DFT results

Nb2Co8NiGa (space group P3m1, No. 156) / r2SCAN / net magnetization: 0.95 μ_B/atom
Ni3Be2Si2 (space group R-3m, No. 166) / r2SCAN / net magnetization: 0.00 μ_B/atom
CuGe12Si16P3 (space group P1, No. 1) / r2SCAN / net magnetization: 0.00 μ_B/atom
RhPt3Zn4 (space group P4/mmm, No. 123) / r2SCAN / net magnetization: 0.00 μ_B/atom